Computed values

Formula  Case  Theory  Adsorption energy of whole H2 in r2SCAN [eV]
cubic Sc₂O₃  (111)-oriented surface  r2SCAN  -0.11